Simulation summary

- InAl2BS6 (P31, trigonal): r2SCAN cell volume V 612.9 Å³, number of formula units Z 3
- Ba2Ir (C2/m, monoclinic): r²SCAN+rVV10 volume of the unit cell (Z = 4) 477.2 Å³
- Zr6CuSn (Pm-3): r2SCAN unit cell volume (8 atoms) 169.6 Å³
- hcp gold (P63/mmc, hexagonal): PBEsol unit cell volume (2 atoms) 34.61 Å³